Computed values

1. TiNb<sub>4</sub>Mo<sub>3</sub> (space group P4/mmm): r2SCAN lowest plasma frequency of any direction 4.96 eV, highest plasma frequency of any direction 6.76 eV, plasma frequency along a 6.76 eV, plasma frequency along b 6.76 eV, plasma frequency along c 4.96 eV, root-mean-square Fermi velocity 4.94 10⁵ m/s